monoclinic gadolinia(100), top layer half a plane of O, then GdO, from the bulk band edges by HSE → E_vac − E_CBM 1.65 eV [expt.: Gd2O3 (Ia-3): surface electron affinity = 2.5 eV]
Cu2GeS2Te(110) [No. 44], top layer half a plane of Te, then Cu, from the bulk band edges by HSE → E_vac − E_CBM 4.68 eV